With PET-OMat-S (machine-learned potential), we obtain for Sb4P3Se in Pm a unit cell volume of 202.9 Å³ and a number of formula units Z of 1.
Calculations on PbBi2Ta2O9 in I4/mmm with SevenNet-l3i5 (machine-learned potential) yield a unit cell volume (28 atoms) of 391.3 Å³.
Calculations on strontium gold oxide (SrAuO2) in P4/mmm, no. 123 with LAK yield a unit cell volume of 63.15 Å³, a number of atoms in the cell of 4 and a volume per atom of 15.79 Å³.
Calculations on mercury selenide (HgSe) in P3_221, no. 154 with r²SCAN+rVV10 yield a unit cell volume of 156.7 Å³, a number of atoms in the cell of 6 and a volume per atom of 26.11 Å³.
Calculations on Zr3Ga intermetallic in P6_3/mmc, no. 194 with HSE06 yield a unit cell volume of 165.6 Å³ and a number of formula units Z of 2.
Calculations on LuLiSeS in P1, no. 1 with r²SCAN+rVV10 yield a unit cell volume (Z = 3) of 245.3 Å³ and a volume per atom of 20.44 Å³.
Calculations on AsI3 in P-3 with r²SCAN+D4 yield a unit cell volume (Z = 2) of 322.2 Å³.
With PBEsol, we obtain for yttrium aluminum oxide (YAlO3) in Imma, no. 74 a unit cell volume (20 atoms) of 201.5 Å³ and a volume per atom of 10.07 Å³.